{"formula": "GdPd3", "sg": "Pm-3m", "xc": "r2SCAN+D4", "conventional cell volume (Z = 1) [Å³]": 69.04}
{"formula": "K2NaSb", "sg": "F-43m", "xc": "HSE", "conventional cell volume (16 atoms) [Å³]": 536.8}
{"formula": "Ba2Zn17", "sg": "R-3m", "xc": "r²SCAN", "conventional cell volume (hexagonal axes, Z = 3) [Å³]": 995.8}
{"formula": "Al2Ga2AsPSb2", "sg": "Pm", "xc": "r²SCAN", "conventional cell volume (8 atoms) [Å³]": 202.2, "volume per atom [Å³]": 25.27}